formula; space group; method; result
Cd₂ZnSSe₂; Imm2; GGA-PBEsol; "unit-cell volume 298.1 Å³; number of atoms in the cell 12"
YNi₂Al; P6₃/mmc; HSEsol; "unit-cell volume (8 atoms) 127.6 Å³; volume per atom 15.95 Å³"